Computed values

Q: What does DFT-r2SCAN give for LaRuGe (No. 129)?
A: The ρ_calc is 7.79 g/cm^3, the E_hull (compound itself excluded from the hull) is -23 meV/atom, the E_coh per atom is 5.45 eV per atom and the D(E_F) is 0.81 per eV per atom.

Q: What does r2SCANh give for Ba2NdBiO6 (No. 12)?
A: The ρ_calc is 7.26 g/cm^3 and the E_hull (compound itself excluded from the hull) is -72 meV/atom.

Q: What does DFT-r2SCAN give for CaNiSi (No. 62) (no spin)?
A: The ρ_calc is 3.68 g/cm^3, the E_coh per atom is 4.32 eV per atom and the D(E_F) is 0.49 per eV per atom.

Q: What does r2SCAN+rVV10 give for pyrite-type PtBi2 (Pa-3)?
A: The ρ_calc is 13.34 g/cm^3, the E_hull (compound itself excluded from the hull) is 7 meV/atom, the E_coh per atom is 4.01 eV per atom and the D(E_F) is 0.27 per eV per atom.
As measured, it has a density of 13.526 g/cm³ (pyrite, 298 K).

Q: What does DFT-r2SCAN give for Li2Cu(CN)3 (No. 156)?
A: The ρ_calc is 2.21 g/cm^3, the E_hull (compound itself excluded from the hull) is 299 meV/atom and the E_coh per atom is 5.05 eV per atom.

Q: What does r2SCAN+rVV10 give for Hg2TaF6 (No. 2) (no spin)?
A: The ρ_calc is 7.64 g/cm^3 and the E_coh per atom is 4.37 eV per atom.

Q: What does DFT-r2SCAN give for NdCd (No. 221)?
A: The ρ_calc is 7.51 g/cm^3, the E_hull (compound itself excluded from the hull) is -36 meV/atom and the D(E_F) is 0.94 per eV per atom.

Q: What does DFT-r2SCAN give for CaN2 (No. 139)?
A: The ρ_calc is 2.98 g/cm^3.

Task: estimate the DFT-PBE result for A15 V3Pd.
Answer: ρ_calc 7.73 g/cm^3, E_hull (compound itself excluded from the hull) -25 meV/atom, E_coh per atom 5.10 eV per atom and D(E_F) 1.72 per eV per atom

Task: estimate the r2SCAN+rVV10 result for Rb2Pt3Se4 (No. 69).
Answer: ρ_calc 7.41 g/cm^3, E_hull (compound itself excluded from the hull) 14 meV/atom and E_coh per atom 4.19 eV per atom

Task: estimate the DFT-PBEsol result for MnHg8O (C2/m).
Answer: ρ_calc 13.11 g/cm^3 and D(E_F) 0.26 per eV per atom

Q: What does r2SCAN+rVV10 give for CsICl2 (Pnma)?
A: The ρ_calc is 3.87 g/cm^3, the E_hull (compound itself excluded from the hull) is -47 meV/atom and the E_coh per atom is 2.59 eV per atom.
When CsICl2 (R-3m) is measured, the density is 3.86 g/cm³.

Task: estimate the DFT-r2SCAN result for Pd4Al3Si (No. 146).
Answer: ρ_calc 7.81 g/cm^3, E_hull (compound itself excluded from the hull) 3 meV/atom, E_coh per atom 4.80 eV per atom and D(E_F) 0.20 per eV per atom

Task: estimate the DFT-r2SCAN result for CoPt3O6 (No. 65).
Answer: ρ_calc 11.03 g/cm^3, E_hull (compound itself excluded from the hull) 43 meV/atom and E_coh per atom 4.64 eV per atom

Q: What does r2SCAN+U give for RbFeF4 (No. 57)?
A: The ρ_calc is 3.93 g/cm^3 and the E_hull (compound itself excluded from the hull) is -13 meV/atom.

Q: What does r2SCAN+U give for Co3PdF12 (P-1)?
A: The ρ_calc is 4.41 g/cm^3 and the E_hull (compound itself excluded from the hull) is 5 meV/atom.

Q: What does DFT-r2SCAN give for zinc-blende CuBr?
A: The ρ_calc is 5.27 g/cm^3 and the E_coh per atom is 2.94 eV per atom.
When it is measured, the density is 5.137 g/cm³ (γ, 289 K, pycnometry) and the cohesive energy is 2.9 eV per atom.

Q: What does r2SCAN+D4 give for P4O6 (No. 227)?
A: The ρ_calc is 2.14 g/cm^3 and the E_hull (compound itself excluded from the hull) is 201 meV/atom.
In the lab, P4O6 (P21/m) shows a density of 2130 kg/m³ (298 K).

Task: estimate the r2SCAN+rVV10 result for MnGeTe2 (No. 166).
Answer: ρ_calc 6.27 g/cm^3 and E_coh per atom 3.39 eV per atom

Task: estimate the DFT-r2SCAN result for Ba4Se3Cl2 (No. 166).
Answer: ρ_calc 4.46 g/cm^3, E_hull (compound itself excluded from the hull) 23 meV/atom and E_coh per atom 4.59 eV per atom

Task: estimate the DFT-r2SCAN result for YB6 (Pm-3m).
Answer: ρ_calc 3.73 g/cm^3, E_hull (compound itself excluded from the hull) 13 meV/atom, E_coh per atom 6.36 eV per atom and D(E_F) 0.11 per eV per atom
In experiments on YB6 (Pm-3m), the density is 3.72 g/cm³ (288 K).

Q: What does r2SCAN+rVV10 give for Ti3Bi (No. 123)?
A: The ρ_calc is 7.82 g/cm^3, the E_hull (compound itself excluded from the hull) is 51 meV/atom, the E_coh per atom is 4.48 eV per atom and the D(E_F) is 0.84 per eV per atom.

Q: What does DFT-r2SCAN give for ilmenite-type MnSnO3 (No. 148)?
A: The ρ_calc is 6.12 g/cm^3, the E_hull (compound itself excluded from the hull) is 33 meV/atom and the E_coh per atom is 4.88 eV per atom.

Q: What does DFT-r2SCAN give for Li2ZrTeO6 (No. 146)?
A: The ρ_calc is 5.09 g/cm^3 and the E_coh per atom is 5.12 eV per atom.

Task: estimate the DFT-r2SCAN result for Mg2PtSi (P63/mmc).
Answer: ρ_calc 6.69 g/cm^3 and D(E_F) 0.22 per eV per atom

Task: estimate the DFT-PBE result for CeV2Si2N (No. 123).
Answer: ρ_calc 5.94 g/cm^3, E_hull (compound itself excluded from the hull) -32 meV/atom, E_coh per atom 5.81 eV per atom and D(E_F) 1.00 per eV per atom

Task: estimate the r2SCAN+rVV10 result for Pd6TlTe2 (No. 107).
Answer: ρ_calc 10.72 g/cm^3, E_hull (compound itself excluded from the hull) 0 meV/atom, E_coh per atom 4.11 eV per atom and D(E_F) 0.32 per eV per atom

Task: estimate the DFT-r2SCAN result for RhO2H (No. 58).
Answer: ρ_calc 6.16 g/cm^3 and E_coh per atom 4.33 eV per atom

Task: estimate the DFT-r2SCAN result for U2CN2 (No. 164).
Answer: ρ_calc 12.32 g/cm^3, E_hull (compound itself excluded from the hull) 97 meV/atom, E_coh per atom 6.74 eV per atom and D(E_F) 1.08 per eV per atom

Q: What does DFT-PBE give for Sc2Hf2HO (No. 115)?
A: The ρ_calc is 7.30 g/cm^3, the E_hull (compound itself excluded from the hull) is 140 meV/atom, the E_coh per atom is 5.42 eV per atom and the D(E_F) is 0.66 per eV per atom.

Task: estimate the r2SCAN+rVV10 result for NaBiO2 (No. 9).
Answer: ρ_calc 7.23 g/cm^3, E_hull (compound itself excluded from the hull) 35 meV/atom and E_coh per atom 3.83 eV per atom

Q: What does DFT-r2SCAN give for KInI4 (I222)?
A: The ρ_calc is 3.74 g/cm^3 and the E_coh per atom is 2.40 eV per atom.